Calculated properties

| Formula | Symmetry | Method | Result |
|---|---|---|---|
| ZnGa5TiN7 | Cm, no. 8 | r²SCAN | conventional cell volume (28 atoms) 323.7 Å³ |
| Ru2TiSi | Fm-3m, no. 225 | MS2 | unit-cell volume (Z = 4) 210.9 Å³ |